With PBEsol, we obtain for the (1 0 0) surface of PbO2 in Pnma, orthorhombic (t_film = 16.3 Å) a surface energy of 0.55 J/m2.
Calculations on Na8As2S in C2/m with r²SCAN shifted to the HSE06 gap yield a refractive index at 589 nm (along b) of 2.63, a refractive index at 589 nm (at 3° from c) of 2.81 and a refractive index at 589 nm (nearly perpendicular to the bc plane) of 2.90.
Calculations on Sn2Se2S in Immm, orthorhombic with r²SCAN+rVV10 yield a field gradient Vzz (Sn) of 9.58 ×10²¹ V/m², a field gradient's asymmetry (Sn) of 0.04, a field gradient Vzz (Se) of 4.87 ×10²¹ V/m², a field gradient's asymmetry (Se) of 0.12, a field gradient Vzz (S) of -16.7 ×10²¹ V/m² and a field gradient's asymmetry (S) of 0.39.
Calculations on a bct In(101)/trigonal CaZn2P2(0001) stack with r²SCAN+rVV10 yield a shortest distance across of 2.78 Å and an interface dipole of -0.46 eV.